Calculated properties

CsMnScS3 (Cmcm) | r²SCAN+rVV10 | mean Bader basin volume (Cs): 35.5 Å³ | mean Bader basin volume (Mn): 12.5 Å³ | mean Bader basin volume (Sc): 10.3 Å³ | mean Bader basin volume (S): 30.6 Å³
natalyite (NaVSi<sub>2</sub>O<sub>6</sub>), T = 300 K | r²SCAN+U | median free path (heat carriers): 39 nm | median speed (heat carriers): 4.1 km/s | median lifetime (heat carriers): 8.2 ps
TiSn<sub>3</sub>C<sub>4</sub> (R3m, No. 160) | PBEsol | bulk modulus: 144 GPa
Ti<sub>2</sub>NbMo<sub>5</sub> (P4/mmm, No. 123) | SOGGA11 (remark: doubtful: it includes the strain energy of another functional's geometry) | formation energy: -0.1 eV per atom
ScTaO4 (Pnc2), Cl on O's site, site 4c at 0.19 0.21 0.29 | r²SCAN with HSE06 band edges (remark: further charges may be stable) | emission width at 300 K (hole capture at charge 0): 0.64 eV
NaLi<sub>2</sub>CrCl<sub>6</sub> (C2/c, No. 15) | r²SCAN+U | mean Bader basin volume (Na): 9.0 Å³ | mean Bader basin volume (Li): 3.8 Å³ | mean Bader basin volume (Cr): 9.2 Å³ | mean Bader basin volume (Cl): 32.2 Å³
Y<sub>2</sub>MnSi (Amm2, No. 38) | r²SCAN | formation energy: -0.5 eV per atom
Ca3Cu2O5 (Immm), +1% biaxial strain in the (010) plane | PET-MAD-S 1.6 (machine-learned potential) | volume: 12 Å³ per atom